Calculated properties

YPtCuIn [F-43m] | DFT (r2SCAN) | unit cell volume (16 atoms) 300.5 Å³
PtIr [R-3m] | DFT (PBEsol) | unit cell volume (hexagonal axes) 87.21 Å³ | number of formula units Z 3